Calculations on Al$_{7}$AgCa$_{2}$ [P$\bar{4}$m2, #115] with r2SCAN meta-GGA yield an interband ε2 (3 eV) of 17 and an interband ε2 (5 eV) of 4.2.

With r2SCAN meta-GGA, we obtain for PtPd$_{2}$RhBa$_{8}$ [Cmmm, #65] an interband ε2 (3 eV) of 6.8 and an interband ε2 (5 eV) of 2.7.

With r2SCAN meta-GGA, we obtain for Zn$_{3}$CsF$_{9}$ [P6/mmm, #191] an interband ε2 (0.5 eV) of 11, an interband ε2 (0.75 eV) of 2.7, an interband ε2 (1 eV) of 2.9, an interband ε2 (1.25 eV) of 1.4, an interband ε2 (1.5 eV) of 0.36 and an interband ε2 (2 eV) of 1.5.

With r2SCAN meta-GGA, we obtain for Cu$_{10}$ScSr [Pmmm, #47] an interband ε2 (0.5 eV) of 80, an interband ε2 (0.75 eV) of 49, an interband ε2 (1 eV) of 27, an interband ε2 (1.25 eV) of 17, an interband ε2 (1.5 eV) of 11 and an interband ε2 (2 eV) of 10.

Calculations on ScTiCu4ZnGa [P4/mmm] with r2SCAN meta-GGA yield an interband ε2 (0.5 eV) of 48, an interband ε2 (0.75 eV) of 29, an interband ε2 (1 eV) of 29, an interband ε2 (1.25 eV) of 30, an interband ε2 (1.5 eV) of 20 and an interband ε2 (2 eV) of 11.

Calculations on Sn$_{3}$ZnSc$_{5}$ [P6$_{3}$/mcm, #193] with r2SCAN meta-GGA yield an interband ε2 (0.5 eV) of 48, an interband ε2 (0.75 eV) of 30, an interband ε2 (1 eV) of 21, an interband ε2 (1.25 eV) of 22, an interband ε2 (1.5 eV) of 24 and an interband ε2 (2 eV) of 18.

With r2SCAN meta-GGA, we obtain for IrFe$_{4}$Ti$_{5}$ [P4/mmm, #123] an interband ε2 (0.5 eV) of 60, an interband ε2 (0.75 eV) of 36, an interband ε2 (1 eV) of 29, an interband ε2 (1.25 eV) of 28, an interband ε2 (1.5 eV) of 27 and an interband ε2 (2 eV) of 22.

With r2SCAN meta-GGA, we obtain for Ga$_{4}$Mg$_{7}$Sr$_{3}$ [C2/m, #12] an interband ε2 (3 eV) of 10 and an interband ε2 (5 eV) of 3.0.

Calculations on Cu$_{4}$La$_{5}$As$_{4}$O$_{4}$Cl$_{2}$ [I4/mmm, #139] with r2SCAN meta-GGA yield an interband ε2 (3 eV) of 7.8 and an interband ε2 (5 eV) of 4.4.

Calculations on La$_{3}$PTe$_{2}$ [Immm, #71] with r2SCAN+rVV10 yield an interband ε2 (0.5 eV) of 5.6, an interband ε2 (0.75 eV) of 11, an interband ε2 (1 eV) of 4.9, an interband ε2 (1.25 eV) of 2.3, an interband ε2 (1.5 eV) of 1.7 and an interband ε2 (2 eV) of 1.8.

Calculations on Pd$_{9}$Mg$_{2}$Sb [P4/mmm, #123] with r2SCAN meta-GGA yield an interband ε2 (3 eV) of 11 and an interband ε2 (5 eV) of 5.6.

With r2SCAN meta-GGA, we obtain for IrNi$_{3}$ [I4/mmm, #139] an interband ε2 (3 eV) of 16 and an interband ε2 (5 eV) of 4.9.